DFT results

Within r2SCAN+SOC, the intermetallic Ti3Zn2Ga (100) surface (Cmmm) (4.0 Å film) (remark: doubtful: it includes the strain energy of another functional's geometry) is found to have a surface energy of 1.8 J/m².
amorphous Si oxynitride with 90% N was studied in r2SCAN+rVV10 (remark: a learned potential made the glass), where its harmonic heat capacity (500 K) equals 0.955 J/(g K) and its harmonic heat capacity (600 K) equals 1.03 J/(g K).
Within r2SCAN meta-GGA, LaMg2Pd2Ga2 (R-3m) is found to have a mean Bader charge (La) of 1.51 e, a mean Bader charge (Mg) of 1.52 e, a mean Bader charge (Pd) of -1.84 e and a mean Bader charge (Ga) of -0.43 e.
Within r2SCAN meta-GGA, ordered Sc0.125Al0.875N (Pm) is found to have a bulk modulus of 199 GPa.
Within r2SCAN meta-GGA, intermetallic La2Au4Ga3Bi (P-4m2) is found to have a calculated band gap with spin-orbit coupling of 0.00 eV.
the intermetallic Co2Pd2Ni3 (11-20) surface (R3m) (5.1 Å film) was studied in GGA-PBEsol, where its net magnetic moment equals 0.9 μB per atom.
Electrons in the conduction band of ScInSe3 (scandium indium selenide) (Cmc2_1) was studied in HSE06+SOC, where its Seebeck coefficient at 600 K (doping 1e+18 per cm³) equals -606 μV/K, its Seebeck coefficient at 600 K (doping 1e+19 per cm³) equals -408 μV/K, its Seebeck coefficient at 600 K (doping 1e+20 per cm³) equals -211 μV/K and its Seebeck coefficient at 600 K (doping 1e+21 per cm³) equals -48 μV/K.
Within HSE06 hybrid DFT, Ba3LaFe2O9 (barium lanthanum iron oxide) (P-3m1) is found to have a calculated band gap of 0.0 eV.
Within r2SCAN meta-GGA, Li1 O5 Si1 Ta1 (C2/c) is found to have an electrons per atom (filled shells, Ta 5d) of 2.3, a band centre from the valence band top (filled shells, Ta 5d) of -3.82 eV, an electrons per atom (filled shells, Si 3p) of 0.8, a band centre from the valence band top (filled shells, Si 3p) of -4.06 eV, an electrons per atom (filled shells, O 2p) of 5.1 and a band centre from the valence band top (filled shells, O 2p) of -2.42 eV.
CaScAs (calcium scandium arsenide) (P4/nmm) was studied in r2SCAN meta-GGA, where its resistivity times mean free path, ρλ (along c) equals 47.40 10⁻¹⁶ Ω m².
Fm-3m Pt(110) on I4/mcm V5Si3(110), fit 2 was studied in r2SCAN+rVV10, where its work of separation equals 5.44 J/m², its shortest distance across equals 2.29 Å and its contact potential equals 1.31 eV.
Within r2SCAN meta-GGA, AgAl (R-3m) is found to have a field gradient Vzz (Ag) of -0.57 ×10²¹ V/m², a field gradient's asymmetry (Ag) of 0.00, a field gradient Vzz (Al) of -0.98 ×10²¹ V/m², a field gradient's asymmetry (Al) of 0.00, a quadrupole coupling size (Al) of 3.46 MHz and a highest NQR line (Al) of 1.04 MHz.
Within GW (G0W0@r2SCAN), W2CrSe4Te2 (P3m1) (at 4 GPa) is found to have a calculated band gap of 0.7 eV.
Fd-3m Lu2Ti2O7(100) on I4/mcm Ba3SiO5(001) was studied in r2SCAN+rVV10 with HSE06 band edges, where its valence offset (film less substrate) equals -1.10 eV and its conduction offset (film less substrate) equals -1.77 eV.
Within r2SCAN+SOC, intermetallic FeIrGa (P-62m) is found to have an orbital moments (spins along c, Fe) of 0.100 μB.
NiPtTe10 (nickel platinum telluride) (C2/m) (-1% biaxial strain in the (001) plane) was studied in PBEsol+DMFT, where its largest lasting moment of a d shell in the paramagnet equals 0.102 μB, its largest instantaneous moment of a d shell equals 1.017 μB and its mass enhancement of the quasiparticles equals 1.065.